{"compound": "Sr3PbTe4", "space_group": "P4/mmm", "method": "r2SCAN+rVV10", "unit-cell volume [Å³]": 291.0, "number of atoms in the cell": 8, "volume per atom [Å³]": 36.37}
{"compound": "rock-salt CaS", "space_group": "Fm-3m", "method": "r2SCAN+D3(BJ)", "unit-cell volume [Å³]": 182.4, "number of formula units Z": 4}
{"compound": "HfFeSb", "space_group": "P6_3mc", "method": "DFT (PBEsol)", "unit-cell volume [Å³]": 104.6, "number of atoms in the cell": 6}
{"compound": "In3Al3As2Sb4", "space_group": "Cm", "method": "DFT (PBE)", "unit-cell volume [Å³]": 740.6, "number of atoms in the cell": 24}
{"compound": "SrNiSn4", "space_group": "Cmcm", "method": "r2SCAN+rVV10", "unit-cell volume (Z = 4) [Å³]": 579.8, "volume per atom [Å³]": 24.16}
{"compound": "corundum-type V2O3", "space_group": "R-3c", "method": "r2SCAN meta-GGA", "unit-cell volume (hexagonal axes, Z = 6) [Å³]": 301.7, "volume per atom [Å³]": 10.06}
{"compound": "MgCd2SeTe2", "space_group": "P3m1", "method": "BLYP", "unit-cell volume (6 atoms) [Å³]": 210.5, "volume per atom [Å³]": 35.09}
{"compound": "TbPO4", "space_group": "I41/amd", "method": "revPBE", "unit-cell volume [Å³]": 305.3, "number of atoms in the cell": 24, "volume per atom [Å³]": 12.72}
{"compound": "KBaAg4", "space_group": "P6/mmm", "method": "r2SCAN meta-GGA", "unit-cell volume (Z = 1) [Å³]": 177.6}
{"compound": "BeAl2B2", "space_group": "Cmmm", "method": "r2SCAN meta-GGA", "unit-cell volume (10 atoms) [Å³]": 97.40, "volume per atom [Å³]": 9.740}
{"compound": "ScHf2Ga3", "space_group": "Amm2", "method": "r2SCAN meta-GGA", "unit-cell volume (Z = 4) [Å³]": 452.9}
{"compound": "MnP-type PtGe", "space_group": "Pnma", "method": "DFT (PBE)", "unit-cell volume [Å³]": 135.0, "number of formula units Z": 4}